Calculated properties

compound  space group  theory  result
MnSiB₂O₆  #148  r²SCAN+U  rms displacement at 298 K (Mn, c) 0.072 Å; rms displacement at 298 K (Mn, perpendicular to c) 0.076 Å; rms displacement at 298 K (Si, c) 0.061 Å; rms displacement at 298 K (Si, perpendicular to c) 0.052 Å; rms displacement at 298 K (B, c) 0.072 Å; rms displacement at 298 K (B, perpendicular to c) 0.058 Å
monoclinic potassium hexabromotellurate(IV)  -  r²SCAN+rVV10  rms displacement at 298 K (K, a) 0.229 Å; rms displacement at 298 K (K, b) 0.216 Å; rms displacement at 298 K (K, c) 0.215 Å; rms displacement at 298 K (Te, a) 0.159 Å; rms displacement at 298 K (Te, b) 0.157 Å; rms displacement at 298 K (Te, c) 0.148 Å
LaAsTe  #62  r²SCAN+rVV10  rms displacement at 298 K (Te, a) 0.092 Å; rms displacement at 298 K (Te, b) 0.085 Å; rms displacement at 298 K (Te, c) 0.090 Å
BaGe₇P₁₂  #148  r2SCAN  rms displacement at 298 K (Ba, c) 0.110 Å; rms displacement at 298 K (Ba, perpendicular to c) 0.162 Å; rms displacement at 298 K (Ge, c) 0.091 Å; rms displacement at 298 K (Ge, perpendicular to c) 0.083 Å; rms displacement at 298 K (P, c) 0.093 Å; rms displacement at 298 K (P, perpendicular to c) 0.086 Å
ZnY₂BaO₅  #62  r2SCAN  rms displacement at 298 K (Zn, a) 0.076 Å; rms displacement at 298 K (Zn, b) 0.075 Å; rms displacement at 298 K (Zn, c) 0.065 Å; rms displacement at 298 K (O, a) 0.083 Å; rms displacement at 298 K (O, b) 0.086 Å; rms displacement at 298 K (O, c) 0.086 Å
SnBeSb₂  #122  r²SCAN+rVV10  rms displacement at 298 K (Be, c) 0.107 Å; rms displacement at 298 K (Be, perpendicular to c) 0.110 Å; rms displacement at 298 K (Sn, c) 0.103 Å; rms displacement at 298 K (Sn, perpendicular to c) 0.100 Å; rms displacement at 298 K (Sb, c) 0.097 Å; rms displacement at 298 K (Sb, perpendicular to c) 0.098 Å
BaIn2As2  P2/m  r²SCAN+rVV10  rms displacement at 298 K (Ba, a) 0.115 Å; rms displacement at 298 K (Ba, b) 0.099 Å; rms displacement at 298 K (Ba, c) 0.120 Å; rms displacement at 298 K (In, a) 0.104 Å; rms displacement at 298 K (In, b) 0.106 Å; rms displacement at 298 K (In, c) 0.103 Å
Cd₂SrP₂  #164  r2SCAN  rms displacement at 298 K (Sr, c) 0.097 Å; rms displacement at 298 K (Sr, perpendicular to c) 0.095 Å; rms displacement at 298 K (Cd, c) 0.109 Å; rms displacement at 298 K (Cd, perpendicular to c) 0.102 Å; rms displacement at 298 K (P, c) 0.095 Å; rms displacement at 298 K (P, perpendicular to c) 0.087 Å